Calculated properties

r²SCAN run on Mg2Pt3Sn2 in R3m finished: ΔE_hull = 42 meV per atom, cohesive energy per atom = 4.56 eV/atom, density of states at the Fermi level = 0.38 per eV per atom, unrenormalised electronic heat capacity coefficient = 6.23 mJ/(mol K²), volumetric mass density = 11.19 g/cc, formation energy per atom including spin-orbit coupling = -0.668 eV/atom
r²SCAN run on ScPdAuSn in F-43m finished: ΔE_hull = 92 meV per atom, cohesive energy per atom = 4.42 eV/atom, density of states at the Fermi level = 0.37 per eV per atom, unrenormalised electronic heat capacity coefficient = 3.52 mJ/(mol K²), volumetric mass density = 10.52 g/cc, formation energy per atom including spin-orbit coupling = -0.723 eV/atom
r²SCAN run on Mg2NiRhGe2 in Ibam finished: ΔE_hull = 42 meV per atom, cohesive energy per atom = 3.99 eV/atom, density of states at the Fermi level = 0.54 per eV per atom, unrenormalised electronic heat capacity coefficient = 7.68 mJ/(mol K²), volumetric mass density = 6.05 g/cc
r²SCAN run on Zr3NiO in Cmcm finished: ΔE_hull = 0.0 meV per atom, cohesive energy per atom = 6.31 eV/atom, density of states at the Fermi level = 0.63 per eV per atom, unrenormalised electronic heat capacity coefficient = 7.40 mJ/(mol K²), volumetric mass density = 7.21 g/cc
PBEsol+DMFT run on HfCo4Ge3 in I4/mmm finished: Sommerfeld parameter γ = 43.080 mJ/(mol K²)
r²SCAN run on Ni3BAs in C2/m finished: ΔE_hull = 67 meV per atom, cohesive energy per atom = 4.83 eV/atom, density of states at the Fermi level = 0.36 per eV per atom, unrenormalised electronic heat capacity coefficient = 4.25 mJ/(mol K²), volumetric mass density = 8.03 g/cc
PBEsol+DMFT run on V2S in P4/nmm finished: Sommerfeld parameter γ = 6.552 mJ/(mol K²)
r²SCAN run on ScHf2Zr8 in P-1 finished: ΔE_hull = 117 meV per atom, cohesive energy per atom = 5.57 eV/atom, density of states at the Fermi level = 1.11 per eV per atom, unrenormalised electronic heat capacity coefficient = 28.8 mJ/(mol K²), volumetric mass density = 7.31 g/cc, formation energy per atom including spin-orbit coupling = 0.091 eV/atom
PBEsol+DMFT run on LaPdGaAl2, slab cut parallel to the (100) plane, ~9 Å thick ({100} of the parent tetragonal lattice) finished: Sommerfeld parameter γ = 7.780 mJ/(mol K²)
r2SCAN+U+rVV10 run on Co(NO3)2·2H2O in P2_1/c finished: heat capacity Cv at 50 K = 39 J/(mol K), heat capacity Cv at 100 K = 99 J/(mol K), heat capacity Cv at 200 K = 165 J/(mol K), heat capacity Cv at 298 K = 207 J/(mol K), heat capacity Cv at 600 K = 279 J/(mol K), heat capacity Cv at 1000 K = 318 J/(mol K)
r²SCAN run on Cu2MnGaS4 in I-42m finished: vib. entropy (50 K) = 26.4 J/(mol K), vib. entropy (100 K) = 78.4 J/(mol K), vib. entropy (200 K) = 171.2 J/(mol K), vib. entropy (298 K) = 240.0 J/(mol K), vib. entropy (600 K) = 372.0 J/(mol K), vib. entropy (1000 K) = 472.8 J/(mol K)
r²SCAN run on B1 ScN finished: αV/3 (300 K) = 7.382 10⁻⁶/K, thermodynamic Grüneisen parameter γth at 300 K = 1.737, heat capacity at constant pressure (300 K) = 37.96 J/(mol K), third-law entropy at 298.15 K = 29.90 J/(mol K) [measured: linear thermal expansion coefficient 8.4 10⁻⁶/K (face-centred cubic, 293 to 1343 K), heat capacity 37.1 J/(mol K) (298.15 K), standard entropy 30 J/(mol K)]
r2SCAN, harmonic run on LiGeBO4 in I-4 finished: ratio of upper to lower edge energy of the lowest-energy phonon gap with the r2SCAN meta-GGA (taken as 1 if gapless) = 1.21, zero-point energy (ZPE) calculated with r2SCAN = 98.5 meV per atom, r2SCAN phonon entropy Sph(298 K) = 88.2 J/(mol K)
r²SCAN run on CaY4S6 in Cmcm finished: ΔE_hull = 32 meV per atom, cohesive energy per atom = 5.66 eV/atom, density of states at the Fermi level = 0.29 per eV per atom, unrenormalised electronic heat capacity coefficient = 7.5 mJ/(mol K²), volumetric mass density = 3.89 g/cc
r2SCAN+rVV10 run on Ca2MgBi2 in Cmc2_1 finished: heat capacity Cv at 50 K = 54.5 J/(mol K), heat capacity Cv at 100 K = 92.0 J/(mol K), heat capacity Cv at 200 K = 114.0 J/(mol K), heat capacity Cv at 298 K = 119.5 J/(mol K), heat capacity Cv at 600 K = 123.5 J/(mol K), heat capacity Cv at 1000 K = 124.5 J/(mol K)
PBEsol+DMFT run on RhIn3 in P42/mnm, at 8 GPa finished: Sommerfeld parameter γ = 1.776 mJ/(mol K²)
r²SCAN run on V4Ga2C in Fd-3m finished: ΔE_hull = 93 meV per atom, cohesive energy per atom = 4.93 eV/atom, density of states at the Fermi level = 0.36 per eV per atom, unrenormalised electronic heat capacity coefficient = 5.88 mJ/(mol K²), volumetric mass density = 6.82 g/cc
PBEsol+DMFT run on InRhCo2C in P4/mmm, on the lattice of MgRhCo2C finished: Sommerfeld parameter γ = 8.080 mJ/(mol K²)
r²SCAN run on TiFeNiPt in Pmmm finished: ΔE_hull = 30 meV per atom, cohesive energy per atom = 5.48 eV/atom, density of states at the Fermi level = 0.34 per eV per atom, unrenormalised electronic heat capacity coefficient = 3.20 mJ/(mol K²), volumetric mass density = 11.33 g/cc, formation energy per atom including spin-orbit coupling = -0.555 eV/atom
r²SCAN run on BaTaTeO6 in P-31c finished: ΔE_hull = 133 meV per atom, cohesive energy per atom = 5.61 eV/atom, density of states at the Fermi level = 0.26 per eV per atom, unrenormalised electronic heat capacity coefficient = 5.49 mJ/(mol K²), volumetric mass density = 6.18 g/cc, formation energy per atom including spin-orbit coupling = -2.343 eV/atom
r2SCAN+U run on corundum-type Co4Nb2O9 finished: vib. entropy (50 K) = 15 J/(mol K), vib. entropy (100 K) = 69 J/(mol K), vib. entropy (200 K) = 194 J/(mol K), vib. entropy (298 K) = 300 J/(mol K), vib. entropy (600 K) = 528 J/(mol K), vib. entropy (1000 K) = 711 J/(mol K)
PBEsol+DMFT run on V2MoSe6 in P-6m2 finished: Sommerfeld parameter γ = 30.087 mJ/(mol K²)
GGA-PBEsol run on Ti6PdAu in Pm-3 finished: wavenumber of the lowest-lying optical phonon at the Brillouin zone centre (negative if imaginary) = 121.5 cm-1, αV/3 (300 K) = 9.322 10⁻⁶/K, thermodynamic Grüneisen parameter γth at 300 K = 1.675, heat capacity at constant pressure (300 K) = 195.52 J/(mol K), third-law entropy at 298.15 K = 251.84 J/(mol K)
r²SCAN run on V5Zn in C2/m finished: ΔE_hull = 40 meV per atom, cohesive energy per atom = 4.13 eV/atom, density of states at the Fermi level = 0.87 per eV per atom, unrenormalised electronic heat capacity coefficient = 12.30 mJ/(mol K²), volumetric mass density = 6.64 g/cc